r²SCAN gives Ba1 Bi2 O6 (P3̄1m) a mh* (ab plane) of 5.6 m_0 and a c-axis hole mass mh,c of 3.0 m_0.